First-principles data

1. Dy0.8Mg0.2O1.4 gate dielectric on InP: dielectric-dependent PBE0 (remark: a learned potential made the glass; this method failed its lab check; 4f levels left out) calculated band-gap energy of the gate insulator 5.422 eV
2. SnPdSc (P-62c, No. 190): DFT (r2SCAN) g(E_F) 0.33 per eV per atom
3. trivanadium tetrasulfide(20-1) slab (C2/m, No. 12), top layer S, then VS: DFT (r2SCAN) sphere-integrated magnetic moment of the topmost vanadium atoms 1.55 μB
4. BiYLa(100) slab (I4/mmm, No. 139), 8.9 Å slab: SOGGA average DOS within approximately ±0.2 eV of the Fermi level 1.330 states/eV per atom
5. CdBaOTe (P63mc, No. 186): DFT (r2SCAN) volume per atom 28.4 Å3/atom
6. V2Co3Al (Cmmm): DFT (r2SCAN) nearest-neighbour bond length d(V–Co) 2.45 angstrom, nearest-neighbour bond length d(Co–Al) 2.50 angstrom
7. RbZnH2Se2O6Br (P2/c, No. 13), 300 K: DFT (r2SCAN) lattice thermal conductivity along the a axis 1.4 W m⁻¹ K⁻¹, κ_L along c 1.5 W m⁻¹ K⁻¹
8. hafnium orthosilicate (I41/amd, No. 141), Zr_Si defect: DD-RSH-CAM emission FWHM at 300 K for hole capture in charge state -1 0.74 eV